Calculated properties

## ScNi4Ir in F-43m, #216
DFT-r2SCAN results
log moment slope with log volume: 1.33
hydrostatic bulk modulus: 204 GPa